DFT results

HSE06 gives NbNiTeSe [Pmna] a theoretical band gap with spin-orbit coupling of 0.00 eV.